DFT results

| Crystal | Space group | Functional | Total magnetic moment [μB/formula unit] |
|---|---|---|---|
| FeCo10B3 | Fm-3m | r2SCAN meta-GGA | 17.42 |